SnZrGe2O8 [P-42m] by r²SCAN → unit-cell volume (12 atoms) 128.2 Å³